Computed values

| compound | symmetry | system | theory | result | lab value |
|---|---|---|---|---|---|
| 4H-SiC | - | pressurized to 5 GPa | r²SCAN | softest optical mode frequency at q = 0 (negative if unstable) 200.6 cm-1; orientation-averaged phonon thermal conductivity at room temperature 475.2 W/m·K; lattice contribution to the thermal conductivity normal to the c axis at room temperature 509.1 W/m·K; c-axis phonon thermal conductivity κ_ph at room temperature 407.3 W/m·K; mean κ_lat of the monoisotopic crystal at room temperature 543.3 W/m·K | SiC (4H, P63mc) at ambient pressure: thermal conductivity = 4.9 W/(cm K) (298 K, high purity), thermal conductivity = 471 W/(m K) (single crystal, in the basal plane, 300 K, semi-insulating), thermal conductivity = 345 W/(m K) (single crystal, along c, 300 K, semi-insulating) |
| InGa₂Al₂P₅ | Imm2 | - | SevenNet-l3i5 (machine-learned potential) | volume 21.9 Å³ per atom | - |
| CdZnSe₂ | Cm | Al-for-Zn substitution, Wyckoff site 2a, x = 0.49, y = 0, z = 0.48 | HSE06 | (+/0) level relative to the valence band maximum 1.83 eV; (+/0) level's depth below the conduction band minimum 0.02 eV | - |
| Hf₂NiSb | P2₁/m | - | r²SCAN | total spin moment M_spin with spin–orbit coupling (SOC) 0.25 μB per formula unit | - |